First-principles data

When Co₃La₂Si₅ (space group No. 72) is calculated with r2SCAN meta-GGA, the mass that the first step takes up as Cu is 7.1 %.